crystal & symmetry & functional & result \\
\hline
Ge2Hg2S3Te & Cm & PET-MAD-S 1.6 (machine-learned potential) & unit cell volume 388.7 Å³; number of atoms in the cell 16; volume per atom 24.29 Å³ \\
rock-salt thorium(IV) carbide & No. 225 & vdW-DF-cx & unit cell volume (8 atoms) 149.8 Å³ \\
MgZrCl₆ & No. 163 & r2SCAN+rVV10 & unit cell volume (Z = 2) 406.4 Å³; volume per atom 25.40 Å³ \\
CuHg3Co4S8 & R-3m & r²SCAN & unit cell volume (hexagonal axes, Z = 3) 846.2 Å³ \\